First-principles data

Ba₂Zn₂P₂O [C2/m, No. 12] was studied in r²SCAN shifted to the HSE06 gap, where its RI at 589 nm (almost normal to the bc plane) equals 2.88, its index of refraction at 589 nm for light polarized 5° from the c-axis equals 3.19 and its refractive index along the b axis at 589 nm equals 3.26.
Within r²SCAN+rVV10 shifted to the HSE06 gap, CsTlMgBr₆ [P312, No. 149] is found to have an ordinary refractive index at 589 nm of 2.00 and a refractive index along the c axis at 589 nm of 1.90.
CaH₂At₂ [C2/m, No. 12] was studied in r²SCAN shifted to the HSE06 gap with spin–orbit coupling, where its index of refraction at 589 nm for light polarized 10° from the c-axis equals 1.98, its refractive index along the b axis at 589 nm equals 2.06 and its RI at 589 nm (almost normal to the bc plane) equals 2.08.
barium titanate [Amm2, No. 38] was studied in r²SCAN shifted to the HSE06 gap, where its refractive index for 589 nm light polarised parallel to the a-axis equals 2.31, its refractive index along the b axis at 589 nm equals 2.31 and its refractive index along the c axis at 589 nm equals 2.23. Experimentally, BaTiO3 (Amm2) has a refractive index of 2.395 (orthorhombic, at 589 nm, least principal value).
CaCdI₄ [C2/m, No. 12] was studied in r²SCAN shifted to the HSE06 gap with spin–orbit coupling, where its RI at 589 nm (almost normal to the bc plane) equals 2.16, its index of refraction at 589 nm for light polarized 5° from the c-axis equals 2.20 and its refractive index along the b axis at 589 nm equals 2.20.
Mg14ZnCrO16 [Pmmm] was studied in r²SCAN+U shifted to the HSE06 gap, where its refractive index for 589 nm light polarised parallel to the a-axis equals 1.85, its refractive index along the b axis at 589 nm equals 1.73 and its refractive index along the c axis at 589 nm equals 1.76.
Within r²SCAN+U shifted to the HSE06 gap, CaLaTi₂O₆ [Pc, No. 7] is found to have a n(589 nm, E ⊥ ab) of 0.56, a refractive index along the b axis at 589 nm of 1.37 and a refractive index for 589 nm light polarised parallel to the a-axis of 1.44.
Within r²SCAN+U+rVV10 shifted to the HSE06 gap, CsInVBr₆ [P312, No. 149] is found to have an ordinary refractive index at 589 nm of 1.91 and a refractive index along the c axis at 589 nm of 1.82.